According to r2SCAN+rVV10, BiI3O9 in R-3, rhombohedral has a net magnetic moment μ of 0.00 μB per atom.